Calculations on a (101̄0) slab of hexagonal LiClO₄·3H₂O (No. 186) (terminated by 2 O, with ClOH₂ beneath, from the bulk band edges) with HSE06 hybrid DFT yield a valence band maximum below the vacuum level of 9.14 eV.
Calculations on a substitutional Rh impurity at the Ge site in amorphous O₀.₆₆₆₇Ge₀.₃₃₃₃ with HSE06 hybrid DFT (remark: this method failed its lab check; a learned potential made the glass; often metastable) yield a standard deviation of the (-1/-2) charge transition level above the VBM across sites of 0.44 eV.
Calculations on rhombohedral rubidium yttrium neptunium sulfide (Rb₃Y₃NpS₈) (No. 166) with r2SCAN+rVV10 yield a ⟨q_Bader⟩(Rb) of 0.82 e, a ⟨q_Bader⟩(Y) of 2.04 e, a ⟨q_Bader⟩(Np) of 2.05 e and a ⟨q_Bader⟩(S) of -1.33 e.
With r2SCAN meta-GGA, we obtain for Pd5Bi2 (C2/m) a formation enthalpy of -0.26 eV atom⁻¹.
With r2SCAN meta-GGA, we obtain for triclinic TlC₄O₂F₂ (No. 2) an electron effective mass for density of states calculations of 1.4 m_e, a conduction band effective density of states N_c at 300 K of 3.9e+19 cm^-3, a gap to the next-higher conduction band of 0.79 eV, an effective mass of holes of 3.7 m_e, a density of states effective mass of holes of 4.9 m_e and a valence-band effective DOS at 300 K of 2.7e+20 cm^-3.
With r2SCAN meta-GGA, we obtain for Mg6RuGa2 (P-62m) a hyperbolic window width of 0.00 eV and an interband ε_2 averaged over 800–2500 nm of 57.
With HSE06 hybrid DFT, we obtain for TeBrCl (P21/c) a calculated VBM–CBM gap of 1.15 eV.
Calculations on orthorhombic Ca₂SnBi₅ intermetallic (No. 65) with r2SCAN+rVV10 yield a formation enthalpy of -0.41 eV atom⁻¹.
With HISS, we obtain for a thin (110)-oriented layer of Ta₂WCu intermetallic (about 9 Å thick, with Ag for the outermost Cu) an electronic DOS in a window of about ±0.2 eV centered on the Fermi energy of 0.580 states/eV per atom.
With r2SCAN meta-GGA, we obtain for rhombohedral titanium carbide (Ti₈C₅) (No. 166) a critical temperature for superconductivity with Coulomb parameter μ* = 0.10 of 0.00 K and a critical temperature for superconductivity with Coulomb parameter μ* = 0.16 of 0.00 K.
Calculations on trigonal cesium scandium cadmium fluoride (CsScCdF₆) (No. 149) with DFT (PBEsol) yield a V/N of 20.2 Å3/atom.
With r2SCAN meta-GGA, we obtain for orthorhombic Li₄PdSn intermetallic (No. 63) a V/N of 15.9 Å3/atom.
With AM05, we obtain for orthorhombic vanadium boride (V₃B₄) (No. 71) (+2% uniaxial strain along [100]) an electronic DOS in a window of about ±0.2 eV centered on the Fermi energy of 0.413 states/eV per atom.
With r2SCAN meta-GGA, we obtain for rhombohedral scandium indium gallium oxide (Sc₂InGaO₆) (No. 146) (-0.75% uniaxial strain along [11-20]) a calculated min. direct gap of 3.928 eV.
Calculations on orthorhombic GaB₂As₃ (No. 44) with r2SCAN meta-GGA yield a lowest zone-centre optic mode frequency (negative when imaginary) of 109.0 cm-1, an average lattice thermal conductivity at 300 K of 72.31 W/(m·K) and a mean κ_lat of the monoisotopic crystal at T = 300 K of 75.10 W/(m·K).
With r2SCAN+rVV10, we obtain for Y5Si2Te2 (Cmce) a d(log moment)/d(log volume) of 0.82 and a bulk modulus −V(∂P/∂V) of 63.4 GPa.